| formula | symmetry | case | method | remark | electron effective mass [m0] |
|---|---|---|---|---|---|
| SrB2SiS6 | P1, #1 | - | PBEsol | doubtful | 0.43 |
| YbB4O7 | Pmn21, #31 | - | r2SCAN | - | 0.68 |
| Rb2Nd2US6 | C2/m | - | r²SCAN+rVV10 | - | 3.60 |
| BaAs2Se4 | Cc, #9 | - | r²SCAN+rVV10 | - | 1.50 |
| Ba2CuO2Cl | R-3m | - | r2SCAN | - | 1.30 |
| CsAgSiF6 | P312, #149 | - | r2SCAN | - | 0.70 |
| Zn2MnBr6 | Ibam, #72 | - | r²SCAN+U+rVV10 | - | 0.40 |
| Cu2CdSiS2Se2 | C2 | +0.75% shear strain between [100] and [010] | PBEsol | - | 0.11 |
| CdZn3Se2Te2 | Cm, #8 | - | PBEsol | - | 0.08 |
| T′-La4Ni3O8 | - | - | r²SCAN+U | - | 3.30 |
| RbTlSnCl4 | I4mm, #107 | - | r²SCAN+rVV10 | - | 0.35 |
| CrHfTiO6 | P42nm, #102 | - | r²SCAN+U | - | 4.60 |